{"formula": "Na2TlScBr6", "sg": "R3, No. 146", "xc": "r2SCAN+rVV10", "electron effective mass [m_0]": 5.00}